Compound, Symmetry, Theory, Result
AcFeO₆Cl, P312, SevenNet-0 (machine-learned potential), cell volume (9 atoms) 120.7 Å³
cubic calcium difluoride, -, DFT-PBE, cell volume 169.2 Å³; number of formula units Z 4
Ti5NiSb2, I4/mcm, DFT-PBEsol, cell volume (Z = 4) 533.8 Å³
LiVTe2, P-6m2, DFT-r2SCAN, cell volume 353.3 Å³; number of atoms in the cell 16
Sr6PdAg5, Cmmm, DFT-r2SCAN, cell volume (Z = 2) 691.2 Å³; volume per atom 28.80 Å³
Ge₃P₄, P-43m, DFT-r2SCAN, cell volume (7 atoms) 142.4 Å³
ZrCr₂Mn, F-43m, MACE-MPA-0 (machine-learned potential), cell volume (Z = 4) 225.7 Å³
Y₃RhTe₄, R3m, r²SCAN+rVV10, "cell volume (hexagonal axes, 24 atoms) 739.4 Å³"
InGa₃O₆, R3, SevenNet-l3i5 (machine-learned potential), "cell volume (hexagonal axes, 30 atoms) 324.3 Å³"
V2Mo3Zn8Al7, I4/mmm, DFT-r2SCAN, cell volume 569.2 Å³; number of formula units Z 2
AgTlSe, Pnma, PET-OMAD-S (machine-learned potential), cell volume (12 atoms) 280.8 Å³; volume per atom 23.40 Å³
BaTcN₃, Cmcm, DFT-r2SCAN, cell volume 324.7 Å³; number of formula units Z 4
D022-TiGa₃, -, optB88-vdW, cell volume (Z = 2) 129.5 Å³
Co₅Al₃, I4/mmm, DFT-r2SCAN, cell volume (Z = 4) 365.8 Å³
MoPd2, I4/mmm, DFT-r2SCAN, cell volume (Z = 2) 89.59 Å³
Hg₄SbCl₅, P1, r²SCAN+rVV10, cell volume (Z = 1) 279.3 Å³; volume per atom 27.93 Å³
SrRu₂As₂, I4/mmm, PET-MAD-S 1.6 (machine-learned potential), cell volume 200.2 Å³; number of formula units Z 2
ReMoP2, P63/mmc, DFT-HSE06, cell volume (8 atoms) 111.7 Å³
fluorite-type Al₂Cu, -, DFT-PBEsol, cell volume (12 atoms) 187.2 Å³
body-centered cubic elemental tin, -, DFT-PBE, cell volume 55.20 Å³; number of atoms in the cell 2
Li3MgLa2Pd4, C222, optB88-vdW, cell volume (Z = 2) 403.8 Å³
LuYCu₂Sn₂, P3m1, DFT-r2SCAN, cell volume 125.7 Å³; number of formula units Z 1
Au₅In, C2/m, DFT-PBEsol, cell volume (12 atoms) 211.3 Å³
NaY2InS4, R-3m, DFT-r2SCAN, "cell volume (hexagonal axes, 24 atoms) 580.8 Å³"